GGA-PBEsol predicts that LaTlSeTe (#160) has a polycrystalline shear modulus in the Voigt-Reuss-Hill approximation of 18.66 GPa, a Hill Young's modulus EH of 47.57 GPa, an elastic modulus C11 of 61.66 GPa, an elastic modulus C12 of 19.78 GPa and an elastic modulus C13 of 26.17 GPa.